Calculated properties

Task: estimate the r²SCAN result for YCo2P2 [I4/mmm] (remark: other calculations of this phase find no net moment).
Answer: magnetic moment 1.62 μB/formula unit

Task: estimate the r²SCAN result for LaNiMn2N3 [No. 139].
Answer: total magnetic moment 0.1 μB per formula unit